[DFT-PBEsol] YScCu2O2Se2 (space group P4mm, no. 99): volume of the unit cell (8 atoms) = 121.2 Å³
[DFT-r2SCAN] MgBe2As2 (space group P-3m1, no. 164): volume of the unit cell (Z = 1) = 79.35 Å³
[DFT-PBEsol] Sr3BiBr3 (space group Pm-3m, no. 221): volume of the unit cell = 262.2 Å³, number of atoms in the cell = 7
[rSCAN] Zr6AgGa (space group Pm-3, no. 200): unit-cell volume = 166.7 Å³, number of atoms in the cell = 8
[rev-vdW-DF2] RuCuNb2 (space group P4/mmm): unit-cell volume (4 atoms) = 62.10 Å³
[PET-MAD-S 1.6 (machine-learned potential)] LiC (space group Immm, no. 71): conventional cell volume (8 atoms) = 94.05 Å³
[r²SCAN+D3(BJ)] Sn2S3Se (space group P-1, no. 2): cell volume V = 289.6 Å³, number of formula units Z = 2
[DFT-PBEsol] CrFe5Cu2 (space group I4/mmm, no. 139) (remark: doubtful): volume of the unit cell = 173.5 Å³, number of atoms in the cell = 16
[DFT-PBEsol] SrCo2Ga (space group Pmmn, no. 59): volume of the unit cell = 155.1 Å³, number of atoms in the cell = 8
[DFT-PBEsol] LuNi4Ga2Al (space group R-3m, no. 166): unit cell volume (hexagonal axes, Z = 3) = 324.5 Å³
[DFT-PBEsol] VMoN2 (space group Imm2, no. 44): unit cell volume (Z = 2) = 73.16 Å³, volume per atom = 9.145 Å³
[DFT-r2SCAN] Cs2RbCmF6 (space group Fm-3m, no. 225): unit cell volume (40 atoms) = 952.0 Å³, volume per atom = 23.80 Å³
[rev-vdW-DF2] IrTe6Br3 (space group R-3c, no. 167): volume of the unit cell (hexagonal axes) = 1864 Å³, number of atoms in the cell = 60, volume per atom = 31.07 Å³
[MS-PBEl] Ti2WAl5 (space group Pmmm, no. 47): cell volume (Z = 1) = 125.6 Å³
[r²SCAN+rVV10] Sr3Mg2Cu2As4 (space group P-3m1, no. 164): unit cell volume (11 atoms) = 255.6 Å³
[DFT-PBEsol] BaSrIn4O8 (space group Pm, no. 6): unit cell volume = 212.3 Å³, number of formula units Z = 1
[DFT-HSE06] Sr2OIBr (space group Ima2, no. 46): conventional cell volume (Z = 4) = 614.5 Å³
[PET-OMat-S (machine-learned potential)] MgCuNiIn (space group F-43m, no. 216): volume of the conventional unit cell = 245.0 Å³, number of atoms in the cell = 16
[DFT-r2SCAN] LuRhO3 (space group Pnma, no. 62): unit cell volume = 222.4 Å³, number of atoms in the cell = 20
[HSE06+D3] C2H6Hg (space group P21/c): cell volume V (36 atoms) = 404.5 Å³
[SG4] Ti2Sn (space group Cmmm, no. 65): unit cell volume (Z = 4) = 214.2 Å³
[DFT-PBEsol] K2ZrCu2S4 (space group C2/m, no. 12): cell volume (18 atoms) = 361.0 Å³, volume per atom = 20.06 Å³
[r²SCAN+rVV10] CsHgBr2 (space group I-42m, no. 121): unit cell volume = 598.9 Å³, number of formula units Z = 4
[SevenNet-l3i5 (machine-learned potential)] spinel ZnGa2O4: unit cell volume = 605.2 Å³, number of formula units Z = 8, volume per atom = 10.81 Å³
[PET-OMat-S (machine-learned potential)] Mg2SeTe (space group P4/mmm): unit-cell volume (4 atoms) = 95.70 Å³, volume per atom = 23.93 Å³
[r²SCAN+rVV10] C8H12O5 (space group P-1, no. 2): volume of the unit cell (50 atoms) = 419.0 Å³, volume per atom = 8.380 Å³
[DFT-r2SCAN] MgLu2O4 (space group Imma): cell volume (Z = 4) = 370.3 Å³
[CHGNet 0.3.0+D3(BJ) (machine-learned potential)] HfZrSi2O8 (space group Pm, no. 6): unit-cell volume = 130.0 Å³, number of formula units Z = 1, volume per atom = 10.83 Å³
[BEEF-vdW] ZrSnS3 (space group Pnma, no. 62): cell volume = 517.8 Å³, number of formula units Z = 4, volume per atom = 25.89 Å³
[PBE+D3(BJ)] HfTe2 (space group P-3m1, no. 164): unit cell volume = 85.65 Å³, number of atoms in the cell = 3
[MACE-MPA-0 (a learned potential that was trained on PBE), at its own relaxed structure and not DFT's] YGa2 (space group P6/mmm): volume of the conventional unit cell = 63.48 Å³, number of formula units Z = 1
[DFT-r2SCAN] TaZrCo4Mo2 (space group P-4m2, no. 115): volume of the conventional unit cell = 109.1 Å³, number of atoms in the cell = 8